Computed values

Task: estimate the MS1 result for cobalt rhodium silver telluride (CoRhAg₂Te₈) (C2/m, no. 12).
Answer: unit cell volume 612.9 Å³, number of formula units Z 2 and volume per atom 25.54 Å³

Q: What does SevenNet-0 (machine-learned potential) give for ScGaTa2O8 (Imm2)?
A: The unit cell volume is 281.0 Å³ and the number of formula units Z is 2.

Task: estimate the r²SCAN result for Ba1 Br1 Lu1 Te2 (P4/mmm, no. 123).
Answer: unit cell volume 184.7 Å³ and number of formula units Z 1

Q: What does r²SCAN give for tungsten oxide (W₃O₅) (P1̄, no. 2)?
A: The unit cell volume (16 atoms) is 193.8 Å³.

Q: What does r²SCAN give for magnesium gallium hydride (Mg₂Ga₂H) (Amm2, no. 38)?
A: The unit cell volume (Z = 2) is 162.9 Å³ and the volume per atom is 16.29 Å³.

Q: What does PET-OMAD-S (machine-learned potential) give for the Li-Zr-Rh-Sn compound LiZrRhSn (F4̄3m, no. 216)?
A: The unit cell volume (Z = 4) is 262.4 Å³ and the volume per atom is 16.40 Å³.

Q: What does PET-OMat-S (machine-learned potential) give for the Ba-Ca-Mn-Bi compound BaCaMn₄Bi₄ (Pm, no. 6) (remark: not the ground state)?
A: The unit cell volume is 269.0 Å³, the number of formula units Z is 1 and the volume per atom is 26.90 Å³.

Q: What does HSE12s give for yttrium copper oxide (YCuO₃) (R3̄c, no. 167)?
A: The unit cell volume (hexagonal axes) is 313.5 Å³, the number of atoms in the cell is 30 and the volume per atom is 10.45 Å³.